First-principles data

[rev-vdW-DF2] Ni2 Pt1 S1 Se2 Te3 (space group P1, No. 1): volume of the conventional unit cell (9 atoms) = 184.2 Å³
[DFT-r2SCAN] O6 Ta2 Ti1 (space group P4₂/mnm, No. 136): volume of the conventional unit cell = 208.6 Å³, number of formula units Z = 2
[PBE+D3] wurtzite indium antimonide (space group P6₃mc, No. 186): volume of the conventional unit cell (4 atoms) = 140.6 Å³, volume per atom = 35.16 Å³
[PET-OMat-S (machine-learned potential)] Pd4 Ru1 Sc5 (space group P4/mmm, No. 123): volume of the conventional unit cell = 178.9 Å³, number of formula units Z = 1, volume per atom = 17.89 Å³
[PET-OMat-S (machine-learned potential)] Bi1 In2 Se1 (space group Fddd, No. 70): volume of the conventional unit cell = 925.9 Å³, number of atoms in the cell = 32
[SevenNet-0 (machine-learned potential)] CuAu3Sn4Sb4 (space group P-43m): volume of the conventional unit cell = 312.2 Å³, number of formula units Z = 1
[SevenNet-l3i5 (machine-learned potential)] C2 Co1 Fe1 O6 (space group R3̄, No. 148): volume of the conventional unit cell (hexagonal axes) = 297.8 Å³, number of atoms in the cell = 30, volume per atom = 9.926 Å³
[DFT-PBEsol] Ag2 Cd1 Mg1 (space group Fm3̄m, No. 225): volume of the conventional unit cell = 286.0 Å³, number of formula units Z = 4
[DFT-r2SCAN] Li4 Si4 Y3 (space group Immm, No. 71): volume of the conventional unit cell (22 atoms) = 403.3 Å³
[DFT-r2SCAN] Mg5Ag (space group P-62m): volume of the conventional unit cell (Z = 1) = 123.6 Å³
[SevenNet-l3i5 (machine-learned potential)] Cu1 Ti1 (space group P6̄m2, No. 187): volume of the conventional unit cell (Z = 1) = 29.82 Å³, volume per atom = 14.91 Å³
[DFT-PBE] L12 PdCu₃: volume of the conventional unit cell = 51.20 Å³, number of formula units Z = 1, volume per atom = 12.80 Å³